Calculated properties

| crystal | space group | method | result |
|---|---|---|---|
| Ta2NiS5 | Cmcm | r²SCAN+rVV10 | cell volume (Z = 4) 630.4 Å³ |
| Cs2TeS2 | Cmc21 | r²SCAN+rVV10 | unit cell volume 711.2 Å³; number of formula units Z 4; volume per atom 35.56 Å³ |